DFT results

Calculations on orthorhombic NbPd2Ge3 (space group Pmc2_1, orthorhombic) with DFT (r2SCAN) yield an E_hull of 26 meV per atom, an atomisation energy per atom of 4.78 eV per atom, a total DOS at the Fermi energy of 0.36 per eV per atom, a bare Sommerfeld coefficient of 5.10 mJ/(mol K²) and a density of 8.83 g cm⁻³.
Calculations on monoclinic Ta2Te (space group C2/m, monoclinic) with DFT (r2SCAN) yield an E_hull of 95 meV per atom, an atomisation energy per atom of 6.24 eV per atom, a total DOS at the Fermi energy of 0.42 per eV per atom, a bare Sommerfeld coefficient of 3.00 mJ/(mol K²), a density of 13.15 g cm⁻³ and an energy of formation including the spin-orbit interaction of -0.183 eV per atom.